Al2LiRh [Fm-3m] / PET-OMat-S (machine-learned potential) / cell volume 219.3 Å³ / number of formula units Z 4
Co2Pt4AuCu [P4mm] / DFT-r2SCAN / cell volume (8 atoms) 113.4 Å³ / volume per atom 14.17 Å³
GeNi2Si [Pmn21] / SevenNet-0 (machine-learned potential) / cell volume 103.2 Å³ / number of formula units Z 2 / volume per atom 12.90 Å³
hafnium titanate [P2/c] / DFT-PBE / cell volume (12 atoms) 153.9 Å³ / volume per atom 12.83 Å³
CCuNO [Cmcm] / rVV10 / cell volume (Z = 4) 216.9 Å³ / volume per atom 13.56 Å³
C5H2BrI2N [P21/c] / DFT (LDA) / cell volume (44 atoms) 742.2 Å³
Al3In3N4Sb2 [P3m1] / PBE+D3(BJ) / cell volume (12 atoms) 202.4 Å³
In2NdRh [Cmcm] / DFT-r2SCAN / cell volume (Z = 4) 361.0 Å³